{"compound": "tetragonal Fe₂AsN", "space_group": "P4/mmm, no. 123", "method": "DFT-r2SCAN", "formation energy [eV atom⁻¹]": 0.04}